Simulation summary

double perovskite barium manganese tungstate was studied in r²SCAN+SOC, where its magnetic anisotropy energy density equals -0.059 MJ/m³ and its anisotropy energy E$_{ani}$ equals -0.051 meV per magnetic atom.
orthorhombic Ba1 Ca1 Mn1 S3 (Cmcm) was studied in r²SCAN+SOC, where its magnetic anisotropy energy density equals 0.061 MJ/m³ and its anisotropy energy E$_{ani}$ equals 0.056 meV per magnetic atom.
Within r²SCAN+SOC, trigonal Mn1 Sb1 Te1 (P3m1) is found to have a magnetic anisotropy energy density of 2.35 MJ/m³ and an anisotropy energy E$_{ani}$ of 1.1 meV per magnetic atom.
Within r²SCAN+SOC, Hf4Cr2In5 (P2/m) is found to have a magnetic anisotropy energy density of 0.38 MJ/m³, an anisotropy energy E$_{ani}$ of 0.27 meV per magnetic atom, an anisotropy field B$_a$ of 3.8 T, a magnetic hardness parameter √(K/(μ₀M_s²)) of 2.77, a theoretical maximum energy product of 12 kJ/m³ and a spin magnetization of 0.25 T.